We ran r2SCAN+U+rVV10 on LaMoO3 in Pnma and found that its relative weight of four-phonon processes in the scattering of heat-conducting phonons at room temperature (r2SCAN+U Boltzmann transport) is 7.0 % and its thermal-conductivity-weighted median phonon mean free path Λ_50 at room temperature (Boltzmann transport, r2SCAN with Hubbard U) is 44.5 nm.
When FeF₄ in C2/c (temperature: 300) is calculated with r2SCAN+U, the relative weight of four-phonon processes in the scattering of heat-conducting phonons at room temperature (r2SCAN+U Boltzmann transport) is 23.1 % and the thermal-conductivity-weighted median phonon mean free path Λ_50 at room temperature (Boltzmann transport, r2SCAN with Hubbard U) is 4.8 nm.
When MgNiO₂ in R3̄m (temperature: 300, grain: 20) is calculated with r2SCAN+U, the relative weight of four-phonon processes in the scattering of heat-conducting phonons at room temperature (r2SCAN+U Boltzmann transport) is 6.0 % and the thermal-conductivity-weighted median phonon mean free path Λ_50 at room temperature (Boltzmann transport, r2SCAN with Hubbard U) is 46.9 nm.